| compound | functional | remark | result |
|---|---|---|---|
| LiF(100)/MoSe2(0001) interface, lattice match 2 | r²SCAN+rVV10 | - | separation work 0.293 J/m^2; shortest interfacial contact distance 3.05 Å; interface dipole -0.299 eV |
| ZnGeAs2(100)/TiO2(112) [I41/amd] interface | r²SCAN+rVV10 | - | separation work 0.53 J/m^2; shortest interfacial contact distance 2.01 Å; interface dipole -0.77 eV |
| NiTe2(0001)/body-centered cubic W(110) interface, lattice match 2 | r²SCAN+rVV10 | - | separation work 2.36 J/m^2; shortest interfacial contact distance 2.68 Å; junction contact potential -0.276 eV |
| F-43m ZnTe(110) on I-42d CdSnP2(110), fit 2 | r²SCAN+rVV10 | - | separation work 1.22 J/m^2; shortest interfacial contact distance 2.30 Å; interface dipole -0.02 eV |
| Cu(100)/NdN(100) interface | r²SCAN+rVV10 | this method failed a lab check: work of separation | separation work 1.75 J/m^2 |
| Fm-3m Al(111) on P6/mmm AlB2(10-11), fit 2 | r²SCAN+rVV10 | - | separation work 1.70 J/m^2; shortest interfacial contact distance 2.18 Å; junction contact potential -0.353 eV |
| Pa(101)/AcOBr(001) interface | r²SCAN+rVV10 | this method failed a lab check: work of separation | separation work 0.400 J/m^2 |
| hexagonal YSi2(10-11)/Au(111) interface | r²SCAN+rVV10 | - | separation work 2.12 J/m^2; shortest interfacial contact distance 2.39 Å; junction contact potential -1.18 eV |
| P63/mmc MnSb(10-10) on Pnma GdScO3(001) | r²SCAN+rVV10 | this method failed a lab check: work of separation | separation work 1.17 J/m^2 |
| Sb2Te2Se(0001)/tetragonal GeO2(100) interface | r²SCAN+rVV10 | - | separation work 0.235 J/m^2; shortest interfacial contact distance 3.17 Å; interface dipole -0.669 eV |
| PbI2(0001) [4H polytype]/VS4(11-1) interface | r²SCAN+rVV10 | - | separation work 0.203 J/m^2; shortest interfacial contact distance 3.66 Å; interface dipole -0.0115 eV |
| Fm-3m NdSe(100) on P-3m1 Ni2In3(01-11) | r²SCAN+rVV10 | - | separation work 1.35 J/m^2; shortest interfacial contact distance 2.67 Å; junction contact potential -1.58 eV |